When TaVMoP3 (P-6) is calculated with PBEsol, the elastic stiffness c33 is 441.0 GPa, the elastic stiffness c44 is 203.7 GPa, the polarization-averaged intraband plasma energy is 3.556 eV, the bare in-plane plasma frequency ωp,ab is 3.448 eV, the free-carrier plasma energy in the c direction is 3.761 eV and the directionally averaged resistivity–mean free path product is 15.10 10⁻¹⁶ Ω m².
When antifluorite Li2S is calculated with PBEsol, the highest Γ-point phonon frequency of the simulation cell is 509.2 1/cm.
We ran r²SCAN on CrReO6 (P1) and found that its magnetic moment per atom is 0.0 μ_B/atom.
We ran PET-MAD-S 1.6 (machine-learned potential) on AuAgIn (F-43m) and found that its enthalpy of formation is -0.1 eV atom⁻¹.
We ran r²SCAN on CsGaO2 (Fd-3m) and found that its enthalpy of formation is -2.0 eV atom⁻¹.
We ran HSE06 on Al2SbP (P-4m2) (remark: doubtful: it includes the strain energy of another functional's geometry) and found that its alloy formation enthalpy from the F-43m parent compounds AlP and AlSb is 83.90 meV/atom.
We ran r²SCAN on α-GeTe (+2% biaxial (0001) strain at constant perpendicular cell length) and found that its energy relative to the unstrained structure is 7.122 meV/atom and its half-trace of the in-plane stress tensor (compression negative) is 2.085 GPa.
We ran HSE06 on CsNbSe2S (Cmc21) and found that its calculated VBM–CBM gap is 0.7 eV.